CuP2YZn (P3m1, No. 156) was studied in r²SCAN+rVV10, where its unit cell volume (5 atoms) equals 87.65 Å³.
Within GGA-PBEsol, CuSi (Immm, No. 71) is found to have a unit cell volume of 109.5 Å³ and a number of formula units Z of 4.
Li2P2PbSr (P-3m1, No. 164) was studied in HSE, where its unit cell volume equals 127.5 Å³, its number of formula units Z equals 1 and its volume per atom equals 21.24 Å³.
Sc2Mo (C2/m) was studied in r²SCAN, where its unit cell volume equals 253.2 Å³ and its number of formula units Z equals 4.